Calculations on BaBiCuSe3 [P21/m] with r2SCAN+rVV10 yield a vibrational entropy (50 K) of 46.8 J/(mol K), a vibrational entropy (100 K) of 117.0 J/(mol K), a vibrational entropy (200 K) of 210.0 J/(mol K), a vibrational entropy (298 K) of 267.6 J/(mol K), a vibrational entropy (600 K) of 370.8 J/(mol K) and a vibrational entropy (1000 K) of 447.0 J/(mol K).
With r2SCAN meta-GGA, we obtain for Mg6Ag5Ga [Cmmm] an energy above hull of 7 meV/atom, a cohesive energy of 2.49 eV/atom, a states at Fermi level of 0.27 per eV per atom, an unenhanced Sommerfeld coefficient of 7.4 mJ/(mol K²) and a density of 5.78 g/cm³.
With PBEsol+DMFT, we obtain for monoclinic hafnium zirconium vanadium selenide Hf2ZrV2Se10 [#12] an electronic heat capacity coefficient γ of 68.59 mJ/(mol K²).
With r2SCAN meta-GGA, we obtain for monoclinic calcium gallium nitride Ca3Ga2N4 [#12] a vibrational entropy (50 K) of 7.2 J/(mol K), a vibrational entropy (100 K) of 36.9 J/(mol K), a vibrational entropy (200 K) of 113.4 J/(mol K), a vibrational entropy (298 K) of 179.1 J/(mol K), a vibrational entropy (600 K) of 317.7 J/(mol K) and a vibrational entropy (1000 K) of 428.4 J/(mol K).
With r2SCAN meta-GGA, we obtain for triclinic niobium oxide Nb5O9 [#2] an energy above hull of 78 meV/atom, a cohesive energy of 6.76 eV/atom, a states at Fermi level of 0.18 per eV per atom, an unenhanced Sommerfeld coefficient of 5.9 mJ/(mol K²) and a density of 6.09 g/cm³.
With PET-MAD, harmonic, on a structure that the potential relaxed and DFT didn't, we obtain for monoclinic barium indium fluoride Ba2InF7 [#14] a ratio of the lowest phonon gap's upper edge to its lower (1 if there is no gap) by a learned potential of 1.03, a zero-point energy by a learned potential of 40.9 meV per atom and a vibrational entropy at 298 K by a learned potential of 289 J/(mol K).
With DFT (PBEsol), we obtain for β-NiAs2 a lowest optical phonon at the zone centre (negative if imaginary) of 117.1 cm⁻¹, a mean linear thermal expansion coefficient at 300 K of 8.873 10⁻⁶/K, a mean Grüneisen parameter at 300 K of 1.427, a heat capacity at constant pressure at 300 K of 70.74 J/(mol K) and an entropy at 298.15 K of 89.16 J/(mol K).
Calculations on tetragonal La4Cu3Bi8 intermetallic [#115] with r2SCAN+rVV10 yield an energy above hull of 13 meV/atom, a cohesive energy of 4.01 eV/atom, a states at Fermi level of 0.37 per eV per atom, an unenhanced Sommerfeld coefficient of 12.9 mJ/(mol K²), a density of 9.61 g/cm³ and a formation energy with spin-orbit coupling of -0.693 eV/atom.
Calculations on orthorhombic scandium titanium boride ScTiB4 [#71] with r2SCAN meta-GGA yield an energy above hull of 20 meV/atom, a cohesive energy of 6.57 eV/atom, a states at Fermi level of 0.21 per eV per atom, an unenhanced Sommerfeld coefficient of 3.00 mJ/(mol K²) and a density of 4.08 g/cm³.
Calculations on rhombohedral Ta2V3Ru intermetallic [#166] with r2SCAN meta-GGA yield an energy above hull of 0.0 meV/atom, a cohesive energy of 6.35 eV/atom, a states at Fermi level of 0.69 per eV per atom, an unenhanced Sommerfeld coefficient of 9.72 mJ/(mol K²), a density of 11.36 g/cm³ and a formation energy with spin-orbit coupling of -0.320 eV/atom.
Calculations on rhombohedral Ba2Sn7 intermetallic [#166] with r2SCAN meta-GGA yield an energy above hull of 178 meV/atom, a cohesive energy of 3.27 eV/atom, a states at Fermi level of 0.58 per eV per atom, an unenhanced Sommerfeld coefficient of 12.33 mJ/(mol K²), a density of 6.38 g/cm³ and a formation energy with spin-orbit coupling of -0.285 eV/atom.
With r2SCAN meta-GGA, we obtain for orthorhombic strontium aluminum germanide Sr4Al3Ge [#25] an energy above hull of 64 meV/atom, a cohesive energy of 3.09 eV/atom, a states at Fermi level of 0.65 per eV per atom, an unenhanced Sommerfeld coefficient of 12.32 mJ/(mol K²) and a density of 3.23 g/cm³.
Calculations on tetragonal ScSbO4 [#119] with r2SCAN, quasi-harmonic to first order, at constant pressure, with the electrons' part, if any yield a heat capacity at constant pressure at 300 K by r2SCAN of 109.8 J/(mol K).
With PBEsol+DMFT, we obtain for hexagonal Ti6HfAl intermetallic [#187] an electronic heat capacity coefficient γ of 21.200 mJ/(mol K²).
Calculations on NiU3O10 [P-1] with r2SCAN+U yield an isochoric heat capacity (50 K) of 52 J/(mol K), an isochoric heat capacity (100 K) of 134 J/(mol K), an isochoric heat capacity (200 K) of 232 J/(mol K), an isochoric heat capacity (298 K) of 279 J/(mol K), an isochoric heat capacity (600 K) of 326 J/(mol K) and an isochoric heat capacity (1000 K) of 340 J/(mol K).
Calculations on monoclinic Fe2Pd5Pt4 intermetallic [#10] with r2SCAN meta-GGA yield an energy above hull of 86 meV/atom, a cohesive energy of 4.89 eV/atom, a states at Fermi level of 0.88 per eV per atom, an unenhanced Sommerfeld coefficient of 22.9 mJ/(mol K²), a density of 14.39 g/cm³ and a formation energy with spin-orbit coupling of -0.105 eV/atom.
With r2SCAN meta-GGA, we obtain for monoclinic nickel zinc antimonide Ni4ZnSb [#12] an energy above hull of 112 meV/atom, a cohesive energy of 3.83 eV/atom, a states at Fermi level of 0.62 per eV per atom, an unenhanced Sommerfeld coefficient of 8.76 mJ/(mol K²), a density of 9.44 g/cm³ and a formation energy with spin-orbit coupling of -0.055 eV/atom.
Calculations on tetragonal calcium palladium platinum germanide CaPdPtGe2 [#119] with PBEsol+DMFT yield an electronic heat capacity coefficient γ of 5.940 mJ/(mol K²).
Calculations on amorphous Si0.63Al0.27B0.1Ox with r2SCAN+rVV10 (remark: a learned potential made the glass) yield a vibrational entropy at 300 K of 1.68 k_B per atom and a zero-point energy of 104 meV/atom.
With PBEsol+DMFT, we obtain for rhombohedral vanadium gallium selenide VGaSe2 [#166] an electronic heat capacity coefficient γ of 7.296 mJ/(mol K²).
Calculations on orthorhombic magnesium tantalum oxide MgTa2O6 [#60] with r2SCAN meta-GGA yield a vibrational entropy (50 K) of 9.0 J/(mol K), a vibrational entropy (100 K) of 35.1 J/(mol K), a vibrational entropy (200 K) of 99.9 J/(mol K), a vibrational entropy (298 K) of 158.4 J/(mol K), a vibrational entropy (600 K) of 289.8 J/(mol K) and a vibrational entropy (1000 K) of 397.8 J/(mol K).
Calculations on tetragonal LaMg2Ag3 intermetallic [#123] with r2SCAN meta-GGA yield an energy above hull of 63 meV/atom, a cohesive energy of 2.86 eV/atom, a states at Fermi level of 0.51 per eV per atom, an unenhanced Sommerfeld coefficient of 7.20 mJ/(mol K²) and a density of 6.80 g/cm³.
With r2SCAN meta-GGA, we obtain for tetragonal hafnium arsenide HfAs2 [#129] an energy above hull of 21 meV/atom, a cohesive energy of 4.85 eV/atom, a states at Fermi level of 0.34 per eV per atom, an unenhanced Sommerfeld coefficient of 2.40 mJ/(mol K²), a density of 9.63 g/cm³ and a formation energy with spin-orbit coupling of -0.818 eV/atom.
With r2SCAN+U, we obtain for monoclinic Np2O2Cl5 [#12] a states at Fermi level of 0.10 per eV per atom, an unenhanced Sommerfeld coefficient of 2.25 mJ/(mol K²), a density of 4.75 g/cm³ and a states at Fermi level with spin-orbit coupling of 0.10 per eV per atom.